First-principles data

r2SCAN+U predicts that Li2FePuO6 (R3) has an iron site moment of 3.91 Bohr magnetons and a plutonium site moment of 1.57 Bohr magnetons.